Computed values

Ca5Si3 contact on Ge (001) by r²SCAN with HSE06 band edges → n-type Schottky barrier height 0.27 eV, p-type Schottky barrier height 0.39 eV
Sr6ZrO8 in Fm-3m by r²SCAN → enthalpy of formation -3.16 eV atom⁻¹